Computed values

Q: What does DFT-r2SCAN give for SnS2 (Fd-3m)?
A: The highest phonon frequency ω_max is 340 cm^-1, the zone-center wavenumber ν_LO of the highest longitudinal mode is 336 cm^-1, the phonon band centre is 209 cm^-1, the Debye temperature from the mean phonon frequency is 402 K, the largest phonon band gap is 14 cm^-1 and the phonon zero-point energy E_ZP is 38.9 meV/atom.

Q: What does DFT-r2SCAN give for V4Al23 (P63/mmc)?
A: The highest phonon frequency ω_max is 427 cm^-1, the phonon band centre is 251 cm^-1, the Debye temperature from the mean phonon frequency is 481 K, the largest phonon band gap is 11 cm^-1, the phonon zero-point energy E_ZP is 46.6 meV/atom and the specific isochoric heat capacity c_v at T = 298 K is 0.718 J/g·K.

Task: estimate the DFT-r2SCAN result for Ba1 O4 Te1 (P21/c).
Answer: highest phonon frequency ω_max 780 cm^-1, zone-center wavenumber ν_LO of the highest longitudinal mode 780 cm^-1, phonon band centre 349 cm^-1, Debye temperature from the mean phonon frequency 669 K, largest phonon band gap 60 cm^-1 and phonon zero-point energy E_ZP 64.9 meV/atom

Task: estimate the r²SCAN+rVV10 result for K2 S3 Te1 (P21/c).
Answer: highest phonon frequency ω_max 376 cm^-1, zone-center wavenumber ν_LO of the highest longitudinal mode 375 cm^-1, phonon band centre 159 cm^-1, Debye temperature from the mean phonon frequency 305 K, largest phonon band gap 103 cm^-1 and phonon zero-point energy E_ZP 29.6 meV/atom

Q: What does DFT-r2SCAN give for La6Mg23P (Fm-3m)?
A: The highest phonon frequency ω_max is 296 cm^-1, the phonon band centre is 167 cm^-1, the Debye temperature from the mean phonon frequency is 320 K, the largest phonon band gap is 7 cm^-1, the phonon zero-point energy E_ZP is 31.0 meV/atom and the specific isochoric heat capacity c_v at T = 298 K is 0.495 J/g·K.

Task: estimate the DFT-r2SCAN result for Bi1 O2 Rb1 (C2/c).
Answer: highest phonon frequency ω_max 595 cm^-1, zone-center wavenumber ν_LO of the highest longitudinal mode 593 cm^-1, phonon band centre 221 cm^-1, Debye temperature from the mean phonon frequency 424 K, largest phonon band gap 32 cm^-1 and phonon zero-point energy E_ZP 41.2 meV/atom

Task: estimate the DFT-r2SCAN result for BaNb7O9 (P4/mmm) (remark: may be too low, without LO-TO splitting).
Answer: highest phonon frequency ω_max 633 cm^-1

Q: What does r²SCAN+rVV10 give for 2H-MoSe2 (P63/mmc)?
A: The highest phonon frequency ω_max is 355 cm^-1, the phonon band centre is 204 cm^-1, the Debye temperature from the mean phonon frequency is 392 K, the largest phonon band gap is 31 cm^-1, the phonon zero-point energy E_ZP is 38.0 meV/atom and the specific isochoric heat capacity c_v at T = 298 K is 0.269 J/g·K.

Q: What does DFT-r2SCAN give for Cu3Si (Pm-3m)?
A: The highest phonon frequency ω_max is 299 cm^-1, the phonon band centre is 185 cm^-1, the Debye temperature from the mean phonon frequency is 355 K, the largest phonon band gap is 0 cm^-1, the phonon zero-point energy E_ZP is 34.4 meV/atom and the specific isochoric heat capacity c_v at T = 298 K is 0.424 J/g·K.

Q: What does DFT-r2SCAN give for Ca4 Ge1 N4 (P21/c)?
A: The highest phonon frequency ω_max is 703 cm^-1, the zone-center wavenumber ν_LO of the highest longitudinal mode is 703 cm^-1, the phonon band centre is 319 cm^-1, the Debye temperature from the mean phonon frequency is 612 K, the largest phonon band gap is 14 cm^-1 and the phonon zero-point energy E_ZP is 59.3 meV/atom.

Q: What does r²SCAN+rVV10 give for Ba4 S3 Te1 (Cmmm)?
A: The highest phonon frequency ω_max is 238 cm^-1, the zone-center wavenumber ν_LO of the highest longitudinal mode is 238 cm^-1, the phonon band centre is 117 cm^-1, the Debye temperature from the mean phonon frequency is 224 K, the largest phonon band gap is 0 cm^-1 and the phonon zero-point energy E_ZP is 21.7 meV/atom.

Task: estimate the r²SCAN+rVV10 result for Mn1 Se1 Te1 Zn1 (R3m).
Answer: highest phonon frequency ω_max 238 cm^-1, zone-center wavenumber ν_LO of the highest longitudinal mode 238 cm^-1, phonon band centre 140 cm^-1, Debye temperature from the mean phonon frequency 268 K, largest phonon band gap 12 cm^-1 and phonon zero-point energy E_ZP 25.9 meV/atom

Task: estimate the DFT-r2SCAN result for LaMg2H7 (P41212).
Answer: highest phonon frequency ω_max 1324 cm^-1, zone-center wavenumber ν_LO of the highest longitudinal mode 1324 cm^-1, phonon band centre 727 cm^-1, Debye temperature from the mean phonon frequency 1394 K, largest phonon band gap 65 cm^-1 and phonon zero-point energy E_ZP 135.1 meV/atom

Task: estimate the DFT-r2SCAN result for O1 Ta1 (Pm-3m) (remark: may be too low, without LO-TO splitting).
Answer: highest phonon frequency ω_max 643 cm^-1

Q: What does r²SCAN+rVV10 give for Cs6 Pb1 S4 (P63mc)?
A: The highest phonon frequency ω_max is 242 cm^-1, the zone-center wavenumber ν_LO of the highest longitudinal mode is 242 cm^-1, the phonon band centre is 89 cm^-1, the Debye temperature from the mean phonon frequency is 170 K, the largest phonon band gap is 27 cm^-1 and the phonon zero-point energy E_ZP is 16.5 meV/atom.

Task: estimate the r²SCAN+rVV10 result for RbAlSe2 (Fddd).
Answer: highest phonon frequency ω_max 456 cm^-1, phonon band centre 160 cm^-1, Debye temperature from the mean phonon frequency 307 K, largest phonon band gap 77 cm^-1, phonon zero-point energy E_ZP 29.8 meV/atom and specific isochoric heat capacity c_v at T = 298 K 0.342 J/g·K